First-principles data

With r2SCAN+U, we obtain for Nd2CuGe2O8 (space group Cm) a Weiss temperature neglecting the 4f magnetic moments of -9.8 K.